{"compound": "Y₂InN₃", "space_group": "P3̄m1", "method": "DFT (PBEsol)", "unit cell volume [Å³]": 81.99, "number of atoms in the cell": 6, "volume per atom [Å³]": 13.66}
{"compound": "ordered Mg₀.₂₅Zn₀.₇₅S", "space_group": "Pmn2₁", "method": "r2SCAN meta-GGA", "unit cell volume (16 atoms) [Å³]": 325.3}
{"compound": "CoSeO4·H2O", "space_group": "C2/c", "method": "r2SCAN+U", "unit cell volume [Å³]": 384.8, "number of formula units Z": 4, "volume per atom [Å³]": 10.69}
{"compound": "Nb₅Pt", "space_group": "P1̄", "method": "HSE03", "unit cell volume (6 atoms) [Å³]": 104.0}
{"compound": "YSc₃InN₅", "space_group": "R3m", "method": "DFT (PBE)", "unit cell volume (hexagonal axes, 30 atoms) [Å³]": 373.0}
{"compound": "Sn3Ge7Si2", "space_group": "Cm", "method": "PET-OMAD-S (machine-learned potential)", "unit cell volume [Å³]": 598.5, "number of formula units Z": 2}
{"compound": "Pb₂HgS₂Br₂", "space_group": "C2/m", "method": "rev-vdW-DF2", "unit cell volume [Å³]": 423.2, "number of formula units Z": 2}
{"compound": "RbSbO₂", "space_group": "C2/c", "method": "PET-OMAD-S (machine-learned potential)", "unit cell volume [Å³]": 333.1, "number of formula units Z": 4}
{"compound": "CsCu₂F₆", "space_group": "I4₁/amd", "method": "r2SCAN meta-GGA", "unit cell volume [Å³]": 532.1, "number of atoms in the cell": 36}
{"compound": "Hf6PtSe2", "space_group": "P-62m", "method": "r2SCAN meta-GGA", "unit cell volume (9 atoms) [Å³]": 175.1}
{"compound": "HgIn₂Te₄", "space_group": "I4̄2m", "method": "PET-OMAD-S (machine-learned potential)", "unit cell volume [Å³]": 477.6, "number of formula units Z": 2, "volume per atom [Å³]": 34.11}
{"compound": "RbCd₄P₂Bi", "space_group": "R3̄m", "method": "DFT (PBEsol)", "unit cell volume (hexagonal axes) [Å³]": 655.9, "number of formula units Z": 3, "volume per atom [Å³]": 27.33}
{"compound": "CsK₂AgI₄", "space_group": "Cmcm", "method": "r2SCAN+rVV10", "unit cell volume (32 atoms) [Å³]": 1382, "volume per atom [Å³]": 43.18}
{"compound": "Nb₄W₂SiGe₃", "space_group": "Amm2", "method": "MACE-MPA-0 (machine-learned potential)", "unit cell volume (20 atoms) [Å³]": 315.5}
{"compound": "SnSiGe₂", "space_group": "P4̄m2", "method": "DFT (PBE)", "unit cell volume [Å³]": 205.7, "number of formula units Z": 2, "volume per atom [Å³]": 25.71}
{"compound": "alpha-P4S3", "space_group": "Pnma", "method": "revTPSS", "remark": "it relaxed far from the starting structure", "unit cell volume (56 atoms) [Å³]": 2349}
{"compound": "Ba₂NiIrO₆", "space_group": "Fm3̄m", "method": "DFT (PBE)", "unit cell volume (Z = 4) [Å³]": 530.0, "volume per atom [Å³]": 13.25}
{"compound": "V4ZnC2As", "space_group": "P-6m2", "method": "r2SCAN meta-GGA", "unit cell volume [Å³]": 94.69, "number of atoms in the cell": 8}
{"compound": "TaRuCoZn", "space_group": "F-43m", "method": "DFT (PBEsol)", "unit cell volume (Z = 4) [Å³]": 214.5}
{"compound": "Li₂ReCl₆", "space_group": "R3̄", "method": "r2SCAN+rVV10", "unit cell volume (hexagonal axes) [Å³]": 572.7, "number of formula units Z": 3, "volume per atom [Å³]": 21.21}
{"compound": "FeBi₂", "space_group": "I4/mcm", "method": "r2SCAN meta-GGA", "unit cell volume [Å³]": 286.8, "number of formula units Z": 4, "volume per atom [Å³]": 23.90}
{"compound": "TaNb₃Ni₈Cu₄", "space_group": "Fmm2", "method": "PET-OMat-S (machine-learned potential)", "unit cell volume [Å³]": 812.3, "number of formula units Z": 4, "volume per atom [Å³]": 12.69}
{"compound": "RbAcSe2", "space_group": "R-3m", "method": "r2SCAN+rVV10", "unit cell volume (hexagonal axes) [Å³]": 430.7, "number of formula units Z": 3, "volume per atom [Å³]": 35.89}
{"compound": "TaCoCuAl", "space_group": "Pmm2", "method": "r2SCAN meta-GGA", "unit cell volume [Å³]": 54.21, "number of atoms in the cell": 4, "volume per atom [Å³]": 13.55}